Calculated properties

## Hf4AlP in P4/mcc, (101) face, 8.2 Å film
DFT (r2SCAN) results
average nearest-neighbour interatomic distance: 2.662 Å
film thickness measured between the outermost atomic centers: 6.747 Å
smallest interatomic separation: 2.576 Å

## HoCrO4 in I4122
r²SCAN+U results
chromium electric field gradient (Vzz): 10.6 ×10²¹ V/m²
asymmetry parameter of the electric field gradient at Cr: 0.31
magnitude of CQ(Cr): 38.6 MHz
Cr NQR frequency ν_NQR (highest line): 19.6 MHz
oxygen electric field gradient (Vzz): -4.23 ×10²¹ V/m²
asymmetry parameter of the electric field gradient at O: 0.98

## stannite-type Cu2ZnGeS4
DFT (PBEsol) results
V/N: 18.2 Å³ per atom

## CaB6O10 in P21/c
DFT (r2SCAN) results
rigidity modulus: 39.9 GPa
Young modulus: 101 GPa
Poisson ratio (ν): 0.26
crystal density: 2.54 g/cm^3
bulk modulus B: 69.2 GPa
universal anisotropy index (5G_V/GR + KV/KR − 6): 1.1
lab value: density 2.546 g/cm³ (single crystal, X-ray density, X-ray diffraction)